AlBN$_2$ (P$\bar{6}$m2) by rev-vdW-DF2 -> unit cell volume (Z = 3) 148.7 Å³
KHBr$_2$ (R$\bar{3}$m) by r²SCAN -> cell volume V (hexagonal axes, Z = 3) 437.1 Å³